Computed values

1. Cs5RbO (space group Immm, no. 71): r²SCAN spectral width of the transparent region above the lowest plasmon frequency 9.25 eV, width of the hyperbolic energy window 0.00 eV, CIELAB chroma 48, lightness in CIE L*a*b* colour space 51, a* (CIE 1976 L*a*b*) 17, color coordinate b* 45